Computed values

Ca2Ag6In (space group P-3m1)
functional: r²SCAN
volume of the unit cell (Z = 1): 195.1 Å³

VO(OH)2 (space group Amm2)
functional: r2SCAN+rVV10
unit cell volume (Z = 4): 198.7 Å³

pure-silica chabazite (SiO2)
functional: r²SCAN
unit cell volume (hexagonal axes): 2377 Å³
number of atoms in the cell: 108

ZrPt5Sb (space group P4/mmm)
functional: rev-vdW-DF2
unit cell volume: 127.6 Å³
number of formula units Z: 1

Pt3In (space group Cmmm)
functional: GGA-PBEsol
volume of the unit cell (Z = 2): 128.2 Å³
volume per atom: 16.03 Å³

Fe4Al3Ge (space group P4/mmm)
functional: HSE
unit cell volume: 93.18 Å³
number of formula units Z: 1

InBi (space group R-3m)
functional: vdW-DF2
volume of the unit cell (hexagonal axes): 220.9 Å³
number of formula units Z: 3

ZrTi4In (space group Cmmm)
functional: r²SCAN
cell volume: 227.4 Å³
number of formula units Z: 2

AlCo2Ag (space group P4/mmm)
functional: GGA-PBEsol
unit-cell volume (Z = 1): 50.24 Å³

CoNi (space group Pmmn)
functional: MEAM (force field)
unit cell volume (Z = 2): 44.04 Å³
volume per atom: 11.01 Å³

Er2Cr15Al2 (space group R-3m)
functional: GGA-PBE
cell volume (hexagonal axes): 782.0 Å³
number of atoms in the cell: 57

CaIr (space group Pm-3m)
functional: GGA-PBE
unit cell volume (Z = 1): 39.68 Å³